Sc6Ir5Zn (space group Immm) / r²SCAN / colour CIELAB (L*) 75 / colour CIELAB (a*) 6 / colour CIELAB (b*) 18 / colour CIELAB (C*) 19